Computed values

With DFT (r2SCAN), we obtain for Al5 Mn1 Ru6 [Cmmm] a net moment per formula unit of 0.00 μB.
Calculations on LaPt4In [F-43m] with DFT (r2SCAN) yield a net moment per formula unit of 0.00 μB.
Calculations on Ir1 Si5 Sr2 [Amm2] with DFT-PBE yield a net moment per formula unit of 0.00 μB.
Calculations on Fe4 Mg1 Ti3 [R-3m] with DFT (r2SCAN) (remark: doubtful; another spin order may be lower) yield a net moment per formula unit of 4.38 μB.
Calculations on B2 Bi1 Lu1 O6 [P2<sub>1</sub>] with DFT (r2SCAN) yield a net moment per formula unit of 0.00 μB.
With DFT (r2SCAN), we obtain for Mg2 Ni1 Si1 [P6<sub>3</sub>/mmc] a net moment per formula unit of 0.00 μB.
With DFT (r2SCAN), we obtain for Ga1 Mn2 Mo1 N1 [P4/mmm] a net moment per formula unit of 0.00 μB.
Calculations on Co1 Fe7 [R-3m] with DFT (r2SCAN) yield a net moment per formula unit of 20.34 μB.